Simulation summary

We ran r²SCAN+rVV10 on PuSrRb$_{2}$Br$_{8}$ (P2/m) and found that its hole effective mass at 7° from the c* axis is 16 m_0. We ran r²SCAN+rVV10 on TiCa$_{3}$Sr$_{3}$S$_{8}$ (R$\bar{3}$m) and found that its effective mass of holes in the a–b plane is 1.4 m_0 and its c-axis hole mass m$_{h}$,c is 1.4 m_0. We ran r²SCAN+rVV10 on C12H8F2N2 (P21/c) and found that its hole effective mass along b is 2.8 m_0 and its m*$_{h}$,a is 5.7 m_0. When NiK$_{2}$Cl$_{4}$ (I4/mmm) is calculated with r²SCAN+U+rVV10, the effective mass of holes in the a–b plane is 3.6 m_0 and the c-axis hole mass m$_{h}$,c is 2.4 m_0. When FeSrTeO$_{6}$ (C2) is calculated with r²SCAN+U, the m$_{h}$ at 2° to [100] is 3.4 m_0, the hole effective mass along b is 9.2 m_0 and the hole effective mass at 2° from the c* axis is 22 m_0. We ran r²SCAN on CuNbO3 (Pnma) and found that its hole effective mass along b is 5.2 m_0, its m*$_{h}$,a is 6.2 m_0 and its c-axis hole mass m$_{h}$,c is 6.4 m_0. When Er$_{2}$BaSi$_{3}$O$_{10}$ (P2$_{1}$/m) is calculated with r²SCAN, the hole effective mass along b is 5.4 m_0, the effective mass of holes in a direction inclined at 13° to [10$\bar{1}$] is 8.0 m_0 and the [101] hole mass is 11 m_0. When ScTm$_{2}$Na$_{3}$Te$_{6}$ (C2/m) is calculated with r²SCAN+rVV10, the m*$_{h}$,a is 0.33 m_0, the hole effective mass along b is 0.33 m_0 and the hole effective mass m$_{h}$* normal to the (001) plane is 2.7 m_0. We ran r²SCAN on CrCuCaSe$_{3}$ (P2$_{1}$/m) and found that its hole effective mass along b is 0.30 m_0 and its m$_{h}$ at 2° to [100] is 3.9 m_0. We ran r²SCAN+rVV10 on CrO3 (Ama2) and found that its c-axis hole mass m$_{h}$,c is 1.3 m_0 and its hole effective mass along b is 2.6 m_0. When InBrCl$_{2}$ (P$\bar{1}$) is calculated with r²SCAN+rVV10, the hole effective mass at 9° from the c* axis is 2.1 m_0, the effective mass of holes in a direction inclined at 10° to [1$\bar{1}$0] is 3.4 m_0 and the [110] hole mass is 7.1 m_0. We ran r²SCAN on Be$_{4}$LiP$_{3}$ (R$\bar{3}$m) and found that its effective mass of holes in the a–b plane is 0.49 m_0 and its c-axis hole mass m$_{h}$,c is 1.9 m_0. We ran r²SCAN+rVV10 on Ba$_{3}$B$_{2}$S$_{6}$ (C2/m) and found that its m*$_{h}$,a is 0.42 m_0 and its hole effective mass along b is 0.56 m_0. When CaTi$_{2}$O$_{10}$P$_{2}$ (Fdd2) is calculated with r²SCAN, the hole effective mass along b is 1.1 m_0, the m*$_{h}$,a is 1.5 m_0 and the c-axis hole mass m$_{h}$,c is 4.2 m_0. We ran r²SCAN+U on Zr$_{3}$MnCs$_{2}$O$_{8}$ (R3m) and found that its effective mass of holes in the a–b plane is 4.2 m_0. We ran r²SCAN on SrRu2O6 (P63/mcm) and found that its effective mass of holes in the a–b plane is 1.2 m_0 and its c-axis hole mass m$_{h}$,c is 28 m_0.